Calculated properties

Formula	Symmetry	Method	Cell volume V [Å³]	Number of atoms in the cell
orthorhombic ordered Cd0.25Hg0.75S0.25Te0.75	Amm2	DFT-PBEsol	513.0	16